Calculations on Zn4MnSe4Te [I-4, tetragonal] with DFT-HSE06 (remark: another spin order may be lower) yield a net moment of 5.0 μB/formula unit.
Calculations on sodium cuprate(III) [Pmmn, orthorhombic] with r²SCAN+U+rVV10 yield a net moment of 0.00 μB/formula unit.
With r²SCAN+U+rVV10, we obtain for Tl2MnBr2Cl2 [C2/m] a net moment of 0.00 μB/formula unit.
With r²SCAN+U, we obtain for MgMoO3 [Cmcm, orthorhombic] a net moment of 0.00 μB/formula unit.
With r²SCAN+U, we obtain for CuMg2TeO6 [P1, triclinic] a net moment of 0.00 μB/formula unit.
With DFT-PBEsol, we obtain for Fe6GaAl [P4/mmm, tetragonal] a net moment of 13.56 μB/formula unit.
With DFT-r2SCAN, we obtain for Fe2Ni12AlGa [I4/mmm, tetragonal] (remark: another spin order may be lower) a net moment of 12.39 μB/formula unit.
With DFT-r2SCAN, we obtain for Ca2MnN3 [P-1] a net moment of 0.00 μB/formula unit.
With r²SCAN+rVV10, we obtain for YTe2 [Immm, orthorhombic] a net moment of 0.00 μB/formula unit.
With DFT-HSE06, we obtain for MgV2O3 [C2/m, monoclinic] a net moment of 0.00 μB/formula unit.
Calculations on Ra3CoScO6 [Aea2, orthorhombic] with DFT-r2SCAN yield a net moment of 0.00 μB/formula unit.
Calculations on HfTi2O6 [P42/mnm, tetragonal] with DFT-r2SCAN yield a net moment of 0.00 μB/formula unit.
Calculations on MnAgF6 [R-3, rhombohedral] with r²SCAN+rVV10 (remark: another spin order may be lower) yield a net moment of 4.0 μB/formula unit.
With DFT (LDA), we obtain for Fe2Co3Ga [P4/mmm] (remark: another spin order may be lower) a net moment of 9.78 μB/formula unit.
Calculations on SrHfCoAs2 [I-4m2, tetragonal] with HISS (remark: another spin order may be lower) yield a net moment of 1.45 μB/formula unit.
With r²SCANh, we obtain for Bi2Ti2O7 [Cc] a net moment of 0.00 μB/formula unit.
With DFT-r2SCAN, we obtain for SrB2O3F2 [P21, monoclinic] a net moment of 0.00 μB/formula unit.
Calculations on VCuSi [P4/nmm, tetragonal] with DFT (LDA) yield a net moment of 0.00 μB/formula unit.
With DFT-r2SCAN, we obtain for MnNi6Zn [P4/mmm, tetragonal] a net moment of 6.69 μB/formula unit.
Calculations on Fe5GaGe2 [I4/mmm, tetragonal] with DFT (LDA) yield a net moment of 2.86 μB/formula unit.
With DFT-r2SCAN, we obtain for Na3HoCl6 [P21/c] (remark: other calculations of this phase find no net moment) a net moment of 4.0 μB/formula unit.
Calculations on Co3Pd [P-6m2, hexagonal] with DFT-PBE yield a net moment of 5.35 μB/formula unit.
With DFT-HSE06, we obtain for CoPdNi2 [P4/mmm, tetragonal] (remark: doubtful: it relaxed to a cell whose proportions differ from the given one's by over 8%) a net moment of 4.30 μB/formula unit.
With DFT-r2SCAN, we obtain for Pt3Ni2 [C2/m, monoclinic] a net moment of 2.94 μB/formula unit.
Calculations on Mn2NBr [R-3m, rhombohedral] with HSEsol (remark: not the ground state) yield a net moment of 9.19 μB/formula unit.
Calculations on Pr3Zr2Sb3 [P4/mmm] with r²SCAN+rVV10 (remark: 4f moments left out) yield a net moment of 0.00 μB/formula unit.
Calculations on Mn2GeBr6 [P-31m, trigonal] with vdW-DF-C09 (remark: another spin order may be lower) yield a net moment of 10.00 μB/formula unit.
Calculations on Y2MnRh4Ge3 [P-4m2, tetragonal] with DFT-r2SCAN yield a net moment of 0.00 μB/formula unit.
With DFT (LDA), we obtain for molysite (FeCl3) [R-3] (remark: not the ground state; doubtful: the smearing may have much effect on the result) a net moment of 4.84 μB/formula unit.
Calculations on SnSi2N4 [R-3, rhombohedral] with DFT-HSE06 yield a net moment of 0.00 μB/formula unit.
With DFT-r2SCAN, we obtain for Na3HTe [P63/mmc, hexagonal] a net moment of 0.00 μB/formula unit.
With DFT-PBE, we obtain for HfTaNbTiO8 [Cmm2] (remark: another spin order may be lower) a net moment of 1.97 μB/formula unit.